{"compound": "In3P2", "space_group": "P-3m1", "method": "PBEsol", "remark": "without LO-TO splitting", "highest-frequency Γ mode without LO–TO splitting [cm⁻¹]": 215}
{"compound": "L12 Pt3In", "space_group": "Pm-3m", "system": "+3.6% [001] uniaxial strain", "method": "PET-OMat-S (machine-learned potential)", "remark": "without LO-TO splitting", "highest-frequency Γ mode without LO–TO splitting [cm⁻¹]": 174}
{"compound": "Sr2AlAsO6", "space_group": "Fm-3m", "system": "-1% [111] uniaxial strain", "method": "r²SCAN+D3(BJ)-ATM", "remark": "without LO-TO splitting", "highest-frequency Γ mode without LO–TO splitting [cm⁻¹]": 815}